At the r²SCAN level, N3 Y2 Zr2 (space group #166) (remark: the magnetic order is undecided) shows a magnetic moment of 0.0 μB/atom. According to r²SCAN+rVV10, Al1 In1 Se2 (space group #140) has a magnetic moment of 0.0 μB/atom. According to r²SCAN, C1 Gd5 Ge3 (space group #193) has a magnetic moment of 0.0 μB/atom. According to HSE, Mg2 S2 Se1 Zn1 (space group #36) has a magnetic moment of 0.0 μB/atom. According to r²SCAN, Cd1 Co2 In2 Mg1 Ni2 (space group #115) (under 4 GPa) has a magnetic moment of 0.3 μB/atom. According to r²SCAN, Fe1 Ga1 Pd2 (space group #123) has a magnetic moment of 0.8 μB/atom. At the r²SCAN level, Cu3 Fe1 Pd6 (space group #11) shows a magnetic moment of 0.0 μB/atom. According to r²SCAN, Al3 Ti5 (space group #65) has a magnetic moment of 0.0 μB/atom. At the r²SCAN+U level, monoclinic Li₂Fe(SO₄)₂ shows a magnetic moment of 0.0 μB/atom. At the r²SCAN level, Ga1 Na3 S3 (space group #14) shows a magnetic moment of 0.0 μB/atom. At the GGA-PBEsol level, Co2 Fe1 Ga3 (space group #123) shows a magnetic moment of 0.0 μB/atom. According to r²SCAN+rVV10, AgAl3As2Te2 (space group Pm) has a magnetic moment of 0.0 μB/atom. At the HSE level, Cu2 Mn1 S1 Se3 Sn1 (space group #8) shows a magnetic moment of 0.6 μB/atom. According to r²SCAN, B1 O6 Pd1 Ta1 (space group #33) has a magnetic moment of 0.0 μB/atom. According to r²SCAN+rVV10, Ba6 N1 S1 Sn2 (space group #225) has a magnetic moment of 0.0 μB/atom. At the r²SCAN level, In1 Ir1 Zr2 (space group #123) shows a magnetic moment of 0.0 μB/atom.